r²SCAN+DMFT at 600 K with a fixed double counting, paramagnetic, from the conductivity under 0.5 eV run on Hf-Fe-Ga compound Hf₃Fe₈Ga (space group P3m1), double counting: fixed, bands: r2scan, kelvin: 600, wavelength: 5000 finished: DMFT plasma frequency from the optical conductivity below 0.5 eV = 4.19 eV
r²SCAN+DMFT at 600 K with no U on the anions, paramagnetic, from the conductivity under 0.5 eV run on yttrium ruthenium tungsten oxide YRuWO₆ (space group Pna2₁), double counting: following, bands: r2scan, kelvin: 600, wavelength: 633 (remark: as a metal, which may be false) finished: DMFT plasma frequency from the optical conductivity below 0.5 eV = 0.80 eV
r²SCAN+DMFT at 600 K with a fixed double counting, paramagnetic, from the conductivity under 0.5 eV run on yttrium cobalt silicide YCo₉Si₂ (space group I4₁/amd), double counting: fixed, kelvin: 600, wavelength: 450 finished: DMFT plasma frequency from the optical conductivity below 0.5 eV = 4.57 eV